Computed values

formula, space group, theory, result
InCuBi₂O₆, No. 1, r2SCAN+rVV10, unit cell volume 256.2 Å³; number of formula units Z 2
TlHg3O2, Pmma, DFT-PBE, unit cell volume (Z = 2) 335.4 Å³
GaAgBaGe₂, No. 119, DFT-r2SCAN, unit-cell volume 229.1 Å³; number of formula units Z 2; volume per atom 22.91 Å³
4H-Cu, P63/mmc, DFT-r2SCAN, unit cell volume (4 atoms) 45.80 Å³
MnSrCs₂I₂Br₄, No. 139, vdW-DF-cx, volume of the unit cell (20 atoms) 744.9 Å³
Sn₄InCs₃, No. 63, DFT-r2SCAN, unit cell volume (32 atoms) 1574 Å³; volume per atom 49.18 Å³
mercury(II) chromate, No. 14, r2SCAN+rVV10, conventional cell volume (Z = 4) 330.2 Å³
AlCuGeTe₄, No. 82, r2SCAN+rVV10, unit cell volume (14 atoms) 413.3 Å³